Computed values

1. K5AmTaP4 (space group Cc, No. 9): r2SCAN+rVV10 unit cell volume 1315 Å³, number of formula units Z 4